Calculated properties

| Compound | Space group | Functional | Result |
|---|---|---|---|
| CoReN2 | #174 | r2SCAN meta-GGA | magnetic moment per formula unit 0.00 μB |
| ZrIrAl | #62 | HSE06 hybrid DFT | magnetic moment 0.00 μB/formula unit |